Simulation summary

Ba2Ni2Sn [C2/c]; r²SCAN; formation energy per atom: -0.19 eV/atom
Ge3(PO4)F3 [P1]; r²SCAN; C11: 53.0 GPa; C12: 7.0 GPa; C13: 2.7 GPa; C22: 19.4 GPa; C23: 9.2 GPa; C33: 25.1 GPa
Ba2AlTaO6 [P4/mmm]; r²SCAN; average volume per atom: 12.9 Å³ per atom
Mg7Ag2 [P-3m1]; r²SCAN; optical absorption per unit volume of a small spherical particle in water between 400 and 700 nm: 6.8 μm²/μm³; optical absorption per unit volume of a small spherical particle in water between 700 and 1350 nm: 1.9 μm²/μm³
Y10Ge3Bi3 [P-62m]; r²SCAN; calculated E_g (with SOC): 0.00 eV
Y3RhGa3 [C2/m]; r²SCAN; Y 4d orbital occupancy per atom: 1.9; normalized first moment of the occupied Y 4d projected density of states about E_F: -1.83 eV; Rh 4d orbital occupancy per atom: 8.3; normalized first moment of the occupied Rh 4d projected density of states about E_F: -2.40 eV; Ga 4s orbital occupancy per atom: 1.1; normalized first moment of the occupied Ga 4s projected density of states about E_F: -6.39 eV
ordered Hf3In0.5Ga0.5 [P4/mmm]; r²SCAN; ħω_p: 3.42 eV; rms Fermi velocity ⟨v_F²⟩^(1/2): 3.65 ×10⁵ m/s; ρλ: 15.9 ×10⁻¹⁶ Ω m²; min. plasma freq.: 3.31 eV; plasma frequency along the direction where it is highest: 3.48 eV; product of resistivity and electron mean free path along the most favourable axis: 15.3 ×10⁻¹⁶ Ω m²
α-quartz GeO2 [P3121], F on O's site next to Hf on Ge's site; HSE06 (remark: F_O–Hf_Ge(-1) has rearranged away from the named sites); pair binding energy ((F_O–Hf_Ge) (q = -1) formed from F_O (q = -1) + Hf_Ge (q = 0), isolated defects minus complex): 0.46 eV
beta-BaB2O4; r²SCAN; electron Fröhlich coupling constant: 3.35; electron-polaron binding energy E_b: 152 meV; e⁻ polaron eff. mass: 1.1 m₀; dimensionless Fröhlich hole–phonon coupling constant: 10.8; effective longitudinal optical phonon frequency: 43 meV
CrNb12O10 [I4mm], double counting: following, bands: pbesol, kelvin: 600; PBEsol+DMFT at 600 K; magnetic-ion character at the poorer band edge in DMFT, set to 0 if gapless or if a wide band determines the gap: 0.00 %
amorphous Al0.46Zr0.3Si0.15Hf0.09O1.77; r2SCAN+rVV10 (remark: a learned potential made the glass; this method failed its lab check; its conductivities tend to be low); k_AF (T = 600 K): 1.20 W/m·K
α-Si3N4 [P31c], Si vacancy, site 6c at 0.08 0.51 0; HSE06 (remark: further charges may be stable); zero-phonon energy for hole capture at a centre of charge -3: 3.83 eV; relaxation energy for hole capture in charge state -3: 2.59 eV; average phonon energy for hole capture in charge state -3: 31 meV; lower limit on the Huang–Rhys factor for hole capture by a center of charge -3: 83.4; classical activation barrier to radiationless hole capture at a centre of charge -3: 0.15 eV; peak emission energy E_em for hole capture at charge -3 (if radiative): 1.24 eV
LiMg2AlS4 [I-42m]; HSE06; calculated smallest direct gap: 4.74 eV
Fm-3m Rh(100) on Cmcm ZrSi(010); r2SCAN+rVV10; ideal work of separation: 6.32 J m⁻²; shortest nearest-neighbor distance across the interface: 2.41 Å; work function difference (Rh minus ZrSi): 0.598 eV
Mg2RhGe [P6_3/mmc]; r²SCAN; modulus of rigidity (G): 57.0 GPa; modulus of elasticity in tension: 143 GPa; transverse contraction ratio: 0.25; crystal density: 5.38 g cm⁻³; bulk modulus (K): 90.2 GPa; universal anisotropy index A^U: 0.29
AgMgPO4 [I-4]; r²SCAN; E above hull: 38 meV atom⁻¹; cohesive energy (E_coh): 4.97 eV/atom; crystal density: 3.75 g cm⁻³
SrNiCuSi2 [I-4m2]; r²SCAN; bare Drude plasma energy: 5.45 eV; minimum unscreened plasma energy over polarizations: 5.25 eV; ħω of the lowest plasmon: 14.81 eV; −ε′/ε″ (633 nm): 0.02; total solar absorptance of an opaque surface: 42 %; VLT (10 nm film): 47 %
NiPtGeO6 [P-31c]; r2SCAN+U; (ρλ)_max (worst transport axis): 48.8 ×10⁻¹⁶ Ω m²; degree of transport spin polarisation: -100 %
Na4HF3 [Pm-3m]; HSE06; calculated smallest direct gap: 6.98 eV; calculated E_g (with SOC): 6.80 eV
BaIn3Ga [I4mm]; r²SCAN; L* value: 82; CIELAB a*: -1; b* value: -4; chroma C*: 4
RaSnWO6 [P2_1/m]; r²SCAN; crystal density: 6.64 g cm⁻³; decomposition energy (negative if stable): 146 meV atom⁻¹; cohesive energy (E_coh): 5.66 eV/atom
(010)-oriented La3BiO7 surface [Cmcm]; r²SCAN (remark: may be polar); E_surf: 1.17 J m⁻²
LaTiN2 [P4/nmm]; PBEsol; crystal density: 6.38 g cm⁻³; DOS at E_F: 0.34 per eV per atom
amorphous Ni0.82Si0.06B0.06P0.06; r²SCAN (remark: a learned potential made the glass); c_v (harmonic, 100 K): 0.237 J/g·K; c_v (harmonic, 150 K): 0.326 J/g·K; c_v (harmonic, 200 K): 0.377 J/g·K; c_v (harmonic, 250 K): 0.407 J/g·K; c_v (harmonic, 300 K): 0.425 J/g·K; c_v (harmonic, 400 K): 0.446 J/g·K
ZrNbGa6 [P4/mmm]; r²SCAN; L* value: 78; CIELAB a*: -3; b* value: -4; chroma C*: 4
BaMgIn3 [I-4m2], biaxial ε_∥ = +0.5%, (001) plane; r²SCAN; density of electronic states g(E) within roughly 0.2 eV on either side of the Fermi level: 0.319 states/eV per atom; energy relative to the unstrained structure: 0.375 meV atom⁻¹; direction-averaged in-plane stress σ_ip (positive for tension): 0.381 GPa
Hg2BeTe3 [Cmc2_1], Te_Hg; r2SCAN+rVV10 with HSE06 band edges (remark: further charges may be stable); zero-phonon energy for hole capture at a centre of charge -2: 0.86 eV; relaxation energy for hole capture in charge state -2: 0.28 eV; average phonon energy for hole capture in charge state -2: 14 meV; lower limit on the Huang–Rhys factor for hole capture by a center of charge -2: 19.7; classical activation barrier to radiationless hole capture at a centre of charge -2: 0.29 eV; peak emission energy E_em for hole capture at charge -2 (if radiative): 0.58 eV
2H-BaNiO3, Ge_O, sublattice concentration 1/18; MS-PBEl; net magnetic moment of the simulation cell (spin only): 2 μB; largest on-site spin moment: 0.766 μB
Ti6Ga2C [Fm-3m]; r²SCAN; Ti local moment: 0.27 μB; Ga local moment: -0.03 μB
Rh3ZnIn3 [R-3m]; r²SCAN; Rh 4d orbital occupancy per atom: 8.6; normalized first moment of the occupied Rh 4d projected density of states about E_F: -2.53 eV; Zn 3d orbital occupancy per atom: 10; normalized first moment of the occupied Zn 3d projected density of states about E_F: -7.29 eV; In 5s orbital occupancy per atom: 1.0; normalized first moment of the occupied In 5s projected density of states about E_F: -6.64 eV
Ba2CaB6O12 [R-3c]; r²SCAN; effective hole mass parallel to the ab plane: 2.1 m₀
CsLaCdS3 [Cmcm]; r2SCAN+rVV10; electron effective mass along the a axis: 0.30 m₀; effective mass of electrons along the crystallographic c axis: 0.35 m₀; electron effective mass m_e* along the b direction: 0.56 m₀